First-principles data

Q: What does r2SCAN give for holmium tetraboride (HoB4) (P4/mbm)?
A: The unit cell volume is 200.0 Å³ and the number of formula units Z is 4.